According to DFT (r2SCAN), Cu3Fe2InS6 (space group #5) (remark: not the ground state) has a magnetic moment of 8.84 μB per formula unit. At the r2SCAN+rVV10 level, F17H8Li8Mg6Rb5 (space group #38) shows a magnetic moment of 0.00 μB per formula unit.